Computed values

Calculations on Mg2Au5Zn intermetallic [Pbam] with r2SCAN meta-GGA yield a reflectance (450 nm) of 74 %, a reflectance (550 nm) of 76 %, a reflectance (633 nm) of 79 % and a reflectance (650 nm) of 80 %. Calculations on Sc2MgZn8 [Immm] with r2SCAN meta-GGA yield a colour CIELAB (L*) of 83, a colour CIELAB (a*) of 3, a colour CIELAB (b*) of 1 and a colour CIELAB (C*) of 4.